DFT (r2SCAN) gives a two-dimensional crystal of stannic sulfide (+1.2% in-plane biaxial strain) an ionization potential of 7.21 eV.